Simulation summary

- amorphous Ge$_{25}$Si$_{26}$Te$_{25}$Se$_{24}$: r²SCAN with HSE06's shift (remark: a learned potential made the glass; this method failed a lab check: Tauc gap, between like materials) calculated Tauc gap 1.078 eV